Computed values

Q: What does r²SCAN+rVV10 give for rhombohedral Cr2Te2Se (R-3m, rhombohedral)?
A: The electric field gradient Vzz at Cr is 0.40 ×10²¹ V/m², the asymmetry parameter η of the Cr EFG tensor is 0.00, the Cr quadrupolar coupling constant CQ (absolute value) is 1.46 MHz, the highest-frequency Cr NQR line is 0.732 MHz, the electric field gradient Vzz at Te is -11.9 ×10²¹ V/m² and the asymmetry parameter η of the Te EFG tensor is 0.00.

Q: What does r2SCAN give for tetragonal ZrNbMo (I4mm, tetragonal)?
A: The electric field gradient Vzz at Zr is -5.51 ×10²¹ V/m², the asymmetry parameter η of the Zr EFG tensor is 0.00, the Zr quadrupolar coupling constant CQ (absolute value) is 23.4 MHz, the highest-frequency Zr NQR line is 7.03 MHz, the electric field gradient Vzz at Nb is 4.98 ×10²¹ V/m² and the asymmetry parameter η of the Nb EFG tensor is 0.00.

Q: What does r2SCAN give for tetragonal Mg4Cu (I4/m, tetragonal)?
A: The electric field gradient Vzz at Mg is 0.58 ×10²¹ V/m², the asymmetry parameter η of the Mg EFG tensor is 0.05, the Mg quadrupolar coupling constant CQ (absolute value) is 2.81 MHz, the highest-frequency Mg NQR line is 0.842 MHz, the electric field gradient Vzz at Cu is -0.67 ×10²¹ V/m² and the asymmetry parameter η of the Cu EFG tensor is 0.00.

Task: estimate the r2SCAN result for tetragonal MgPd5In2 (I4/mmm, tetragonal).
Answer: electric field gradient Vzz at Mg 0.22 ×10²¹ V/m², asymmetry parameter η of the Mg EFG tensor 0.00, Mg quadrupolar coupling constant CQ (absolute value) 1.06 MHz, highest-frequency Mg NQR line 0.317 MHz, electric field gradient Vzz at In -1.76 ×10²¹ V/m² and asymmetry parameter η of the In EFG tensor 0.00

Q: What does r2SCAN give for SnF4 (I41/a)?
A: The electric field gradient Vzz at Sn is 3.72 ×10²¹ V/m², the asymmetry parameter η of the Sn EFG tensor is 0.00, the electric field gradient Vzz at F is 12.3 ×10²¹ V/m² and the asymmetry parameter η of the F EFG tensor is 0.60.

Task: estimate the r2SCAN result for tetragonal Y2PdGa (P4/mmm, tetragonal).
Answer: electric field gradient Vzz at Y -0.45 ×10²¹ V/m², asymmetry parameter η of the Y EFG tensor 0.00, electric field gradient Vzz at Pd -1.14 ×10²¹ V/m², asymmetry parameter η of the Pd EFG tensor 0.00, Pd quadrupolar coupling constant CQ (absolute value) 18.2 MHz and highest-frequency Pd NQR line 5.45 MHz

Q: What does r2SCAN give for tetragonal FeAuAl2 (P4/mmm, tetragonal)?
A: The electric field gradient Vzz at Fe is -0.24 ×10²¹ V/m², the asymmetry parameter η of the Fe EFG tensor is 0.00, the electric field gradient Vzz at Al is -0.97 ×10²¹ V/m², the asymmetry parameter η of the Al EFG tensor is 0.86, the Al quadrupolar coupling constant CQ (absolute value) is 3.44 MHz and the highest-frequency Al NQR line is 0.931 MHz.

Task: estimate the r2SCAN result for YCuAu (Cmcm).
Answer: electric field gradient Vzz at Y 1.28 ×10²¹ V/m², asymmetry parameter η of the Y EFG tensor 0.76, electric field gradient Vzz at Cu 5.70 ×10²¹ V/m², asymmetry parameter η of the Cu EFG tensor 0.81, Cu quadrupolar coupling constant CQ (absolute value) 30.3 MHz and highest-frequency Cu NQR line 16.7 MHz